Calculated properties

With r2SCAN, we obtain for YCu2Al [Fm-3m] a net magnetisation per formula unit of 0.00 Bohr magnetons.

With r2SCAN, we obtain for Ta6O [C2/m, No. 12] a net magnetisation per formula unit of 0.00 Bohr magnetons.

With r2SCAN, we obtain for SnErTe [P4/nmm, No. 129] (remark: 4f moments left out) a net magnetisation per formula unit of 0.00 Bohr magnetons.

Calculations on Mn2VO4 [C2/m] with PBEsol+U (remark: not the ground state) yield a net magnetisation per formula unit of 11.00 Bohr magnetons.

Calculations on WMnN2 [P63/mmc, No. 194] with r2SCAN (remark: other calculations of this phase find no net moment) yield a net magnetisation per formula unit of 4.96 Bohr magnetons.

With r2SCAN, we obtain for Sc5Hf3N8 [R-3m] a net magnetisation per formula unit of 0.00 Bohr magnetons.

Calculations on PdCs2F5 [P4/mmm, No. 123] with r2SCAN yield a net magnetisation per formula unit of 0.00 Bohr magnetons.

Calculations on SnMnSe4 [C2/m, No. 12] with rVV10 yield a net magnetisation per formula unit of 2.72 Bohr magnetons.

Calculations on GaMnFe2 [I4/mmm, No. 139] with r2SCAN yield a net magnetisation per formula unit of 9.03 Bohr magnetons.

With r2SCAN, we obtain for NiPt [P-3m1] (remark: the magnetic order is undecided) a net magnetisation per formula unit of 0.00 Bohr magnetons.

Calculations on WK3N3 [Cmcm, No. 63] with r2SCAN yield a net magnetisation per formula unit of 0.00 Bohr magnetons.

With PBEsol, we obtain for RuCoNiCu2Al5 [Amm2] a net magnetisation per formula unit of 0.1 Bohr magnetons.